DFT results

Task: estimate the r²SCAN+SOC result for Nb3ZrN4 (I4/mmm, #139).
Answer: volume of the unit cell 176.7 Å³ and number of formula units Z 2

Task: estimate the PBEsol result for Sc2AgSi2 (P4/mbm).
Answer: unit cell volume (Z = 2) 172.9 Å³

Q: What does PET-OMAD-S (machine-learned potential) give for RbCl (P63/mmc, #194)?
A: The volume of the conventional unit cell (Z = 2) is 139.8 Å³ and the volume per atom is 34.94 Å³.

Task: estimate the HSEsol result for NbV4Ti (F-43m, #216).
Answer: volume of the unit cell 342.1 Å³, number of formula units Z 4 and volume per atom 14.25 Å³

Q: What does r²SCAN+SOC give for InAgZn (P4/nmm, #129)?
A: The unit-cell volume is 112.6 Å³ and the number of atoms in the cell is 6.

Task: estimate the PET-OMat-S+D3(BJ) (machine-learned potential) result for SnMg2SiN4 (Ama2, #40).
Answer: unit-cell volume (32 atoms) 391.5 Å³ and volume per atom 12.23 Å³

Task: estimate the r²SCAN result for SiGe (Imm2).
Answer: unit-cell volume 180.3 Å³ and number of atoms in the cell 8

Task: estimate the r²SCAN result for Sn2Pt9Fe (P4/mmm, #123).
Answer: unit cell volume (Z = 1) 189.1 Å³

Q: What does r²SCAN give for Ca4PS2Cl (I4/mmm)?
A: The cell volume V (Z = 2) is 383.0 Å³.

Task: estimate the HSE12s result for NbTi2Ge (P21/m, #11).
Answer: unit cell volume (Z = 2) 129.3 Å³

Task: estimate the PBEsol result for NbErO4 (I-4m2, #119).
Answer: conventional cell volume (12 atoms) 172.6 Å³

Task: estimate the PBEsol result for hexagonal RhB.
Answer: cell volume V (Z = 2) 39.86 Å³

Q: What does r²SCAN give for TlMoYB3 (P-3m1, #164)?
A: The conventional cell volume (Z = 2) is 162.2 Å³.

Q: What does r²SCAN+D4 give for CuCs2Cl4 (Pnma, #62)?
A: The unit cell volume (Z = 4) is 908.6 Å³ and the volume per atom is 32.45 Å³.

Q: What does MACE-MPA-0 (machine-learned potential) give for Cd3S2Se (Cm, #8)?
A: The unit-cell volume (Z = 4) is 661.4 Å³.

Task: estimate the r²SCAN result for HgMg4Se5 (R3m, #160).
Answer: cell volume (hexagonal axes) 807.9 Å³, number of formula units Z 3 and volume per atom 26.93 Å³

Task: estimate the N12 result for AlInP2 (P3m1, #156).
Answer: volume of the conventional unit cell 88.84 Å³, number of formula units Z 1 and volume per atom 22.21 Å³

Q: What does HSE06 give for AlRuTa (Cmcm, #63)?
A: The cell volume is 186.8 Å³ and the number of atoms in the cell is 12.

Q: What does r²SCAN give for Tl2AgGa3Al4S12 (P21)?
A: The unit cell volume (44 atoms) is 1034 Å³.

Task: estimate the r²SCAN+rVV10 result for C28H29ClCuN3O4 (P1, #1).
Answer: unit cell volume 600.6 Å³ and number of formula units Z 1

Q: What does EAM (force field) give for Pt2Cu4Al (C2/m) (remark: doubtful: it relaxed to a cell whose proportions differ from the given one's by over 8%)?
A: The cell volume V is 179.7 Å³ and the number of atoms in the cell is 14.

Task: estimate the r²SCAN result for AlCu14Mn (P4/mmm, #123).
Answer: conventional cell volume (Z = 1) 189.3 Å³ and volume per atom 11.83 Å³

Q: What does PET-MAD-S 1.6 (machine-learned potential) give for Ti2MoWGe4Si4 (C2)?
A: The volume of the unit cell (24 atoms) is 345.1 Å³.

Task: estimate the r²SCAN result for alpha-Mg2C3.
Answer: volume of the conventional unit cell (10 atoms) 124.8 Å³

Q: What does r²SCAN give for Ta (I-43m, #217)?
A: The cell volume V is 1072 Å³ and the number of atoms in the cell is 58.

Q: What does PBEsol give for Li4CuF5 (I4/mmm)?
A: The cell volume is 183.7 Å³ and the number of atoms in the cell is 20.

Task: estimate the PBEsol result for Pd2SrGe2 (I4/mmm, #139).
Answer: unit cell volume 194.4 Å³ and number of formula units Z 2

Q: What does AM05 give for Ag2SeS (Cm, #8)?
A: The volume of the unit cell (8 atoms) is 160.7 Å³ and the volume per atom is 20.08 Å³.

Task: estimate the mBEEF result for Cs4SSe (R-3m, #166).
Answer: conventional cell volume (hexagonal axes) 884.4 Å³ and number of formula units Z 3

Task: estimate the r²SCAN result for ScCoRuSn (F-43m).
Answer: unit cell volume (Z = 4) 249.1 Å³

Task: estimate the r²SCAN+rVV10 result for GaIn5AsPSb4 (Cm, #8).
Answer: unit cell volume 739.8 Å³ and number of atoms in the cell 24

Task: estimate the PBE result for TaSe4 (P4/mcc, #124).
Answer: unit cell volume 232.1 Å³, number of formula units Z 2 and volume per atom 23.21 Å³